Computed values

Compound  Symmetry  Method  Result
CsSnBiBr6  No. 162  r²SCAN  volume of the conventional unit cell (18 atoms) 741.0 Å³; volume per atom 41.17 Å³
Zr8Rh2FeNi  P4212  MACE-MPA-0 (machine-learned potential)  unit cell volume 468.4 Å³; number of formula units Z 2
PdNi3Si4  No. 6  PET-OMat-S (machine-learned potential)  unit cell volume 103.0 Å³; number of atoms in the cell 8; volume per atom 12.87 Å³
TiRh2Al  No. 225  LDA  volume of the unit cell (16 atoms) 217.5 Å³; volume per atom 13.59 Å³
Cd3Pt4Ga  No. 139  HSE12  volume of the conventional unit cell 262.5 Å³; number of atoms in the cell 16
LuPd2Ge  No. 62  r²SCAN  unit cell volume 281.6 Å³; number of formula units Z 4
HfNbC2  No. 123  PET-OMAD-S (machine-learned potential)  volume of the conventional unit cell 46.28 Å³; number of formula units Z 1
CuFeCl3Br  P1  r²SCAN  unit cell volume (6 atoms) 158.1 Å³
PbSn3Te3Se  No. 38  PET-OMAD-S (machine-learned potential)  unit cell volume 486.4 Å³; number of formula units Z 2
Li3Rh2In3  I-42d  r²SCAN  unit-cell volume (Z = 4) 521.6 Å³
TaNbC2  No. 115  GGA-PBEsol  volume of the conventional unit cell 55.15 Å³; number of atoms in the cell 4
In2Te2S3  No. 12  HSE06+D3  unit cell volume 408.7 Å³; number of formula units Z 2
Co3Cu  Pm-3m  EAM (force field)  cell volume V 45.17 Å³; number of atoms in the cell 4
LiY6Mg22  No. 160  r²SCAN  unit cell volume (hexagonal axes) 2147 Å³; number of formula units Z 3; volume per atom 24.68 Å³
Zr26N27  No. 225  r²SCAN  unit-cell volume 2593 Å³; number of formula units Z 4
cubic LiI  -  vdW-DF2  cell volume V 233.4 Å³; number of atoms in the cell 8